amorphous Al$_2$HfO$_5$, Ni$_\text{Al}$ center, mean over sites by r²SCAN (remark: the same calculation in HSE06 failed its lab check; a learned potential made the glass) => trap level E$_t$ − E$_v$ (0/+1) 0.47 eV, acceptor ionization energy (-1/0) 1.53 eV, trap level E$_t$ − E$_v$ (-2/-1) 3.96 eV
monoclinic YbO(OH) by r²SCAN => theoretical bandgap energy 0.70 eV
tetragonal Sc$_3$NiCu$_2$ (space group P4/mmm) by optB88-vdW => theoretical bandgap energy 0.00 eV
monoclinic MnVF$_5$ (space group C2/c) by r2SCAN+U (remark: without LO-TO splitting) => highest Γ-point phonon frequency 605 cm-1
triclinic CaV(BO$_3$)$_2$ (space group P$\bar{1}$), at 600 K by r2SCAN+U => κ$_{lat}$ (a axis) 5.4 W m-1 K-1, phonon thermal conductivity along b 5.5 W m-1 K-1, κ$_{ph}$ ∥ c 3.4 W m-1 K-1
L12 Cu$_3$Pt by GGA-PBEsol => electron-phonon coupling constant λ 0.129, electron MFP at 300 K 28.56 nm
Tl2BiScTe4 (space group P2/m) by r2SCAN+rVV10 shifted to the HSE06 gap => theoretical optical absorption onset relative to E$_g$ 1.28 eV, photon energy at which the direct absorption coefficient reaches 10 μm⁻¹ 2.18 eV, direct absorption coefficient at 589 nm 7.7 per μm, theoretical maximum power conversion efficiency of a 0.5 μm thick solar cell from direct absorption 4.9 %
tetragonal Y$_2$InGa$_2$(211) (space group P4/mbm) by r²SCAN => workfunction 3.88 eV
tetragonal BeCu$_2$Cl$_4$ (space group I$\bar{4}$2m), at 4 GPa by r2SCAN+rVV10 => theoretical minimum direct band gap 2.839 eV
YPdZnGe2 (space group I-4m2) by r²SCAN => n(Ge 4s) per atom summed over filled states 1.4, DOS-weighted average of E − E$_F$ over occupied Ge 4s states -9.64 eV, n(Ge 4p) per atom summed over filled states 3.3, DOS-weighted average of E − E$_F$ over occupied Ge 4p states -3.77 eV
trigonal KFeCr$_2$O$_8$ (space group P$\bar{3}$) by r2SCAN+U shifted to the HSE06 gap => photon energy at which the direct absorption coefficient reaches 1 μm⁻¹ 3.47 eV, theoretical optical absorption onset relative to E$_g$ 0.20 eV, photon energy at which the direct absorption coefficient reaches 10 μm⁻¹ 3.61 eV, direct absorption coefficient at 589 nm 0.00 per μm, theoretical maximum power conversion efficiency of a 0.5 μm thick solar cell from direct absorption 1.6 %
tetragonal La$_5$Zn$_2$Si (space group I4/mcm) by r²SCAN => nearest-neighbour spacing d(Zn–Zn) 2.96 Å, nearest-neighbour spacing d(La–La) 3.15 Å, closest La–Si contact distance 3.21 Å